Within r2SCAN+U, Na4NiOF4 (Cm) is found to have a unit cell volume (Z = 4) of 458.4 Å³. BeAg2SnTeSe3 (P1) was studied in r2SCAN+D3(BJ), where its volume of the conventional unit cell equals 203.2 Å³ and its number of formula units Z equals 1. CsRbIn2I8 (R-3) was studied in r2SCAN+rVV10, where its conventional cell volume (hexagonal axes) equals 1719 Å³ and its number of formula units Z equals 3. Within HSE06, AgCuMgSiS4 (Pc) is found to have a unit cell volume of 326.1 Å³ and a number of atoms in the cell of 16. Cs3Al2SbTe3 (C2) was studied in HSE06+D3, where its conventional cell volume equals 1407 Å³, its number of atoms in the cell equals 36 and its volume per atom equals 39.09 Å³. Within r²SCAN, Au2PdIn (P3m1) is found to have a unit cell volume (4 atoms) of 72.60 Å³. Within PBEsol, VNb3Mo3Al (R3) is found to have a volume of the conventional unit cell (hexagonal axes) of 379.7 Å³ and a number of formula units Z of 3. BaCaMgP2 (Cmc21) was studied in r2SCAN+rVV10, where its volume of the conventional unit cell equals 509.6 Å³ and its number of atoms in the cell equals 20. EuMg2Ag4 (I4/mmm) was studied in r²SCAN, where its unit cell volume (14 atoms) equals 289.4 Å³ and its volume per atom equals 20.67 Å³. Mg2PtO4 (Cmmm) was studied in r²SCAN, where its conventional cell volume equals 154.7 Å³ and its number of formula units Z equals 2. VZnC (P4/nmm) was studied in r²SCAN, where its cell volume (78 atoms) equals 847.9 Å³ and its volume per atom equals 10.87 Å³. Ti3AlB8 (P6/mmm) was studied in r²SCAN, where its unit cell volume (12 atoms) equals 102.1 Å³. MnCo3 (Pm-3m) was studied in RPBE (remark: doubtful), where its cell volume equals 42.73 Å³ and its number of formula units Z equals 1. β-boron trioxide (Cmc21) was studied in r2SCAN+rVV10, where its cell volume V equals 147.4 Å³ and its number of atoms in the cell equals 20. Within MACE-MPA-0 (machine-learned potential), Ba3Y2O6 (I4/mmm) is found to have a unit cell volume of 426.6 Å³ and a number of atoms in the cell of 22. ZrIr2Zn (Fm-3m) was studied in HSEsol, where its unit cell volume equals 243.3 Å³, its number of formula units Z equals 4 and its volume per atom equals 15.21 Å³.